Calculated properties

At the GGA-PBEsol level, Co2MnAl4 in I4mm (remark: not the ground state; doubtful) shows a unit-cell volume of 176.7 Å³ and a number of formula units Z of 2.

According to r²SCAN, Hf2Nb4C3S3 in C2/c has a unit cell volume (48 atoms) of 680.6 Å³.

According to r2SCAN+rVV10, Cs3MgCl5 in I4/mcm has a unit cell volume (Z = 4) of 1217 Å³.

According to PBE+D3(BJ), NaInBr4 in P3m1 has a cell volume of 165.6 Å³ and a number of atoms in the cell of 6.

At the r²SCAN level, NbFe4Al5 in C2/m shows a volume of the conventional unit cell of 251.6 Å³ and a number of formula units Z of 2.

At the r²SCAN level, Lu4Sn3O12 in P-1 shows a volume of the conventional unit cell of 239.6 Å³ and a number of atoms in the cell of 19.

According to GGA-PBEsol, Li2VF6 in P-31m has a unit cell volume of 89.48 Å³, a number of formula units Z of 1 and a volume per atom of 9.943 Å³.

According to LDA, Pt5PbGe in P4/mmm has a volume of the unit cell of 113.6 Å³, a number of formula units Z of 1 and a volume per atom of 16.22 Å³.

At the GGA-PBEsol level, RbGeO in I4/mmm shows a unit cell volume of 308.7 Å³ and a number of atoms in the cell of 12.

According to r2SCAN+SOC, Y3AuZn2 in P-3m1 has a conventional cell volume of 136.2 Å³ and a number of formula units Z of 1.

At the MACE-MPA-0 (machine-learned potential) level, In4PAsSb2 in Cm shows a volume of the unit cell of 512.2 Å³ and a number of formula units Z of 2.

At the r2SCAN+D3(BJ) level, Sc2H2IBr3 in P3m1 shows a unit-cell volume (Z = 1) of 162.9 Å³.